First-principles data

HfZrSiPd (Pm) by PET-MAD-S 1.6 (machine-learned potential) => unit cell volume 146.0 Å³, number of atoms in the cell 8, volume per atom 18.24 Å³
rock-salt InAs by PET-OMat-S (machine-learned potential) => unit cell volume 190.0 Å³, number of formula units Z 4, volume per atom 23.75 Å³
Ba3In2Ge2 (Immm) by PET-MAD-S 1.6 (machine-learned potential) => unit cell volume (14 atoms) 479.6 Å³
Ti3TaN4 (Pm-3m) by DFT-r2SCAN => unit cell volume (8 atoms) 78.40 Å³, volume per atom 9.800 Å³
MgSi8As10 (C2/m) by r2SCAN+rVV10 => unit cell volume 819.3 Å³, number of formula units Z 2
TmPtSb (F-43m) by DFT-r2SCAN => unit cell volume 276.0 Å³, number of formula units Z 4
NbMoW2S4Se4 (P-6m2) by r2SCAN+rVV10 => unit cell volume 236.1 Å³, number of atoms in the cell 12
Ti4RuAg (P4/mmm) by DFT-r2SCAN => unit cell volume (6 atoms) 97.26 Å³
Sr4MgRe2O12 (R-3) by DFT-r2SCAN => unit cell volume (hexagonal axes, 57 atoms) 749.0 Å³
LiNi2O4 (Imma) by r2SCAN+U => unit cell volume 257.0 Å³, number of atoms in the cell 28, volume per atom 9.180 Å³
Nb2Re2S7Te (Pm) by DFT (LDA) => unit cell volume 218.1 Å³, number of formula units Z 1
B1 NaF by DFT-PBEsol => unit cell volume 99.12 Å³, number of atoms in the cell 8, volume per atom 12.39 Å³
TiPtSi (Pnma) by DFT-PBEsol => unit cell volume (12 atoms) 174.5 Å³, volume per atom 14.54 Å³
Ga6P2As3Sb (P-4m2) by DFT (LDA) => unit cell volume (Z = 1) 266.4 Å³, volume per atom 22.20 Å³
Hf2SiAs3 (P-4m2) by DFT-PBEsol => unit cell volume (Z = 1) 106.0 Å³
Sc6In4AlGa (I4/mmm) by rMS-RPBEl => unit cell volume (Z = 2) 517.9 Å³